DFT results

Crystal & Symmetry & Case & Theory & Remark & Result \\
\hline
Zn5STe4 & Cm & Ga substituting for Zn (next to 4 Te), 1 in 25 & r2SCAN meta-GGA & - & cell parameter a 7.302 Å; length of lattice vector b 21.24 Å; unit-cell edge length c 4.237 Å; average nearest-neighbor distance at the 4-coordinate dopant site 2.711 Å; relative variation of the volume per atom 0.810 % \\
C$_{4}$H$_{6}$N$_{7}$NaO$_{2}$ & P2$_{1}$/c & - & r2SCAN+rVV10 & - & NN O–H separation 0.98 Å; NN C–H separation 1.08 Å; nearest-neighbour spacing d(N–N) 1.31 Å; NN C–N separation 1.33 Å; NN Na–O separation 2.32 Å \\
Y$_{5}$Ir$_{2}$In & I4/mcm & - & r2SCAN meta-GGA & metallic, and in good metals electrons carry most of the heat & B/G ratio 2.69; longitudinal sound velocity 3.58 km s⁻¹; transverse speed of sound 1.79 km s⁻¹; mean acoustic wave velocity 2.00 km s⁻¹; characteristic Debye temperature Θ 202 K; amorphous limit of the lattice thermal conductivity 0.46 W m⁻¹ K⁻¹ \\
BaRhIrGa2 & I-4m2 & - & r2SCAN meta-GGA & - & ε$_{2}$^inter(0.5 eV) 37; ε$_{2}$^inter(0.75 eV) 40; ε$_{2}$^inter(1 eV) 38; ε$_{2}$^inter(1.25 eV) 32; ε$_{2}$^inter(1.5 eV) 26; ε$_{2}$^inter(2 eV) 19 \\
Ba2GeO4 & P21/c & - & r2SCAN meta-GGA & - & hole eff. mass (5° from a) 8.7 mₑ; hole mass along the b-axis 24 mₑ; hole effective mass at 5° from the normal to the ab plane 24 mₑ \\
Pa-3 PdSb2(100) on Fm-3m VN(100) & - & - & r2SCAN+rVV10 & - & ideal work of separation (W$_{sep}$) 1.01 J/m2; shortest distance across the interface 2.76 Å; contact potential difference 0.92 eV \\
CrSiSe$_{3}$ & R-3 & - & r2SCAN+rVV10 & - & separation of the two highest valence bands in the VBM spin channel 0.00 eV \\
I4/mmm VNi$_{3}$(112) on Fm-3m GeTe(111) & - & - & r2SCAN+rVV10 & - & shortest distance across the interface 2.34 Å; interface dipole potential step ΔV 1.04 eV \\
barium cerium uranium phosphide Ba3Ce2UP6 & C2/m & - & r2SCAN+rVV10 & - & atomic volume 28.6 Å³/atom \\
Li$_{6}$UO$_{6}$ & R-3m & electrons in the conduction band & HSE06 + spin-orbit coupling & The electrons are so heavy that they may hop rather than move in bands, which the calculation assumes & maximum S²σ/τ at 300 K 0.43 ×10¹⁰ W/(m K² s); maximum S²σ/τ at 600 K 0.22 ×10¹⁰ W/(m K² s); maximum S²σ/τ at 900 K 0.15 ×10¹⁰ W/(m K² s) \\
CsRbSe$_{3}$ & Cmc2$_{1}$ & - & r2SCAN+rVV10 & - & hole mass parallel to the c-axis 2.0 mₑ; hole mass along the a-axis 2.9 mₑ; hole mass along the b-axis 20 mₑ \\
ReIn$_{2}$H$_{5}$ & I4mm & - & r2SCAN+rVV10 & - & calculated minimum direct energy gap 1.70 eV; calculated band gap including spin-orbit coupling 1.28 eV \\
VCr$_{6}$Mn$_{2}$ & C2/m & - & r2SCAN meta-GGA & - & net magnetization 0.00 μB per atom \\
BeZnSn$_{2}$As$_{4}$ & I-4 & Cr$_{Sn}$ defect, Wyck. 2d, x/a = 0, y/b = 0.5, z/c = 0.75 & r2SCAN with HSE06 band edges & - & ZPL energy for electron capture by the 0 charge state 0.70 eV; structural relaxation energy after a defect of charge 0 captures an electron 0.18 eV; average phonon energy for electron capture in charge state 0 25 meV; lower-bound estimate of the Huang–Rhys parameter S for electron trapping in charge state 0 7.0; classical electron capture barrier ΔE$_{b}$ (initial charge 0) 0.38 eV; photoluminescence peak energy for radiative recombination of a conduction-band electron with the defect in charge state 0 0.52 eV \\
BaSrLa4Cd2O10 & I422 & - & r2SCAN+D3(BJ)-ATM & - & min. optical phonon freq. at Γ (imag. as negative) -41.36 1/cm; one-third of the trace of the high-frequency dielectric tensor 4.476; polarization-averaged long-wavelength refractive index 2.116; birefringence n$_{∥}$ − n$_{⊥}$ relative to the optic axis 0.013 \\
AgAuZn$_{4}$ & F-43m & - & r2SCAN meta-GGA & - & DOS at the Fermi level 0.16 per eV per atom \\
Cr$_{3}$Pt & Pm-3n & - & r2SCAN meta-GGA & - & partial DOS of Cr 3d states at E$_{F}$ per eV and Cr atom 0.61; partial DOS of Pt 5d states at E$_{F}$ per eV and Pt atom 0.23 \\
Sc4ZrN4 & I4/m & - & SevenNet-0 (machine-learned potential) & - & min. optical phonon freq. at Γ (imag. as negative) 155.5 1/cm \\
MgRu$_{2}$Sn & P4/mmm & - & r2SCAN meta-GGA & - & absolute value of the nuclear quadrupole coupling constant of ruthenium 11.9 MHz; highest nuclear quadrupole resonance frequency of ruthenium 3.49 MHz; EFG V$_{zz}$ (Sn) 7.40 ×10²¹ V/m²; quadrupole asymmetry parameter for tin 0.00 \\
Sc3Ni8Ir & R3m & - & r2SCAN meta-GGA & - & iridium site moment 0.46 Bohr magnetons \\
GaAlSeS & P-3m1 & ultrathin sheet, 1 monolayer & MACE-MPA-0+D3(BJ) (machine-learned potential) & - & energy of cleavage 0.29 J/m2 \\
CsU$_{2}$(PO$_{4}$)$_{3}$ & P2$_{1}$/c & - & HSE06 hybrid DFT & - & calculated VBM–CBM gap 3.18 eV \\
beryllium mercury zinc selenide BeHgZn3Se5 & Imm2 & - & r2SCAN meta-GGA & - & E$_{form}$ -0.71 eV/atom \\
SrRuNiO6 & P312 & Mn substituting for Ru, 25% Mn & BLYP & - & near-Fermi-level density of states (DOS, window half-width ≈ 0.4 eV) 0.457 states/eV per atom; electron spin polarization in an energy window around E$_{F}$ 43.65 %; M$_{tot}$ per cell 6.974 Bohr magnetons; maximum local spin moment 1.707 Bohr magnetons \\
potassium terbium thulium selenide K4Tb3TmSe8 & R-3m & - & r2SCAN+rVV10 & - & formation energy relative to the convex hull 1 meV per atom; density 5.24 g/cm³ \\
NaBeB$_{3}$O$_{6}$ & Pna2$_{1}$ & - & r2SCAN meta-GGA & - & C44 16.9 GPa; C55 45.7 GPa; C66 19.7 GPa \\
Ba$_{2}$CaCuGa$_{2}$F$_{14}$ & C2/c & - & r2SCAN+U & - & magnetization 0.043 T \\
Au$_{2}$Co$_{2}$TeO$_{6}$ & C2/m & with the lattice vectors of Ag$_{2}$Co$_{2}$TeO$_{6}$ & r2SCAN meta-GGA & - & net magnetization 0.55 μB per atom \\
Cu$_{2}$NiO$_{2}$ & R-3m & - & r2SCAN meta-GGA & doubtful & atomic volume 9.7 Å³/atom \\
Mn$_{3}$Zn$_{7}$ & C2/m & - & r2SCAN meta-GGA & - & DOS at the Fermi level 0.40 per eV per atom \\
YMgAlSe$_{4}$ & Imma & vanadium atom occupying a Mg lattice site & r2SCAN+rVV10 with HSE06 band edges & further charges may be stable & (2+/+) CTL above the VBM 0.07 eV; (2+/+) CTL below the CBM 1.32 eV; (+/0) CTL above the VBM 0.80 eV; (+/0) CTL below the CBM 0.59 eV \\
MgTiIr$_{2}$ & Fm-3m & - & HSE06 hybrid DFT & - & calculated VBM–CBM gap 0.49 eV \\